Computed values

Calculations on ordered W₀.₂Mo₀.₈ (space group Fmmm, no. 69) with GGA-PBEsol yield a unit cell volume (20 atoms) of 308.9 Å³ and a volume per atom of 15.44 Å³.
Calculations on HfCrAg (space group P4/nmm, no. 129) with HSE06 yield a volume of the conventional unit cell of 100.6 Å³ and a number of formula units Z of 2.
Calculations on Hf₃TiAl₂C₂ (space group P3m1, no. 156) with r²SCAN yield a cell volume V of 126.9 Å³ and a number of formula units Z of 1.
Calculations on LiPt₂Ge (space group Fm3̄m, no. 225) with GGA-PBEsol yield a cell volume of 218.6 Å³, a number of atoms in the cell of 16 and a volume per atom of 13.67 Å³.
Calculations on Hg₃AsS₄Cl (space group P6₃mc, no. 186) with GGA-PBE yield a volume of the unit cell of 494.1 Å³ and a number of formula units Z of 2.
With MACE-MPA-0 (machine-learned potential), we obtain for LiPr₂O₃H (space group Immm, no. 71) a volume of the conventional unit cell (Z = 2) of 169.1 Å³.
With r2SCAN+rVV10, we obtain for LaCuP (space group P6₃/mmc, no. 194) a unit cell volume (6 atoms) of 118.8 Å³ and a volume per atom of 19.80 Å³.
Calculations on In₇P₂As₃Sb₂ (space group Cm, no. 8) with GFN1-xTB (tight binding) yield a cell volume V of 812.6 Å³ and a number of atoms in the cell of 28.
Calculations on MoNiP₈ (space group P3̄1c, no. 163) with r²SCAN yield a unit-cell volume of 295.0 Å³ and a number of formula units Z of 2.
With AM05, we obtain for LaSF (space group P4/nmm) a unit cell volume of 111.9 Å³ and a number of atoms in the cell of 6.
With r²SCAN, we obtain for Mg₂Cu₆Sb₅ (space group I4/mmm, no. 139) a cell volume V (Z = 2) of 557.4 Å³.
With HSE06, we obtain for CuAl₂AsS₂ (space group I4̄m2, no. 119) a volume of the conventional unit cell of 240.4 Å³ and a number of formula units Z of 2.
Calculations on AgTeSe (space group P2/c, no. 13) with r2SCAN+rVV10 yield a unit cell volume (Z = 4) of 308.2 Å³.
Calculations on layered LiNbO₂ with r²SCAN yield a cell volume (Z = 2) of 76.16 Å³.
Calculations on ZrVSi₄ (space group F222, no. 22) with PET-OMat-S (machine-learned potential) yield a unit cell volume (Z = 4) of 354.3 Å³ and a volume per atom of 14.76 Å³.
With r²SCAN, we obtain for MgNbN2 (space group R-3m) a conventional cell volume (hexagonal axes, Z = 3) of 125.2 Å³.